First-principles data

compound & space group & method & Sc orbital moment for magnetization along the c axis [μB] & Co orbital moment for magnetization along the c axis [μB] & Pt orbital moment for magnetization along the c axis [μB] & Co orbital magnetic moment (spin quantization axis along a) [μB] & Pt orbital magnetic moment (spin quantization axis along a) [μB] \\
\hline
Sc$_{2}$CoPt intermetallic & P4/mmm & r²SCAN + spin-orbit coupling & -0.002 & 0.045 & 0.005 & 0.046 & 0.022 \\